First-principles data

r²SCAN run on K2Sb3Te6 (C2/m) finished: electrical resistivity due to phonon scattering at 300 K in the direction of highest conductivity, calculated with r²SCAN = 70.13 uOhm cm